DFT results

Cs2PbO2 [P-1] / HSE06 with spin-orbit coupling, on the junction's k-mesh / calculated band gap of the junction's crystal, with spin-orbit coupling: 2.69 eV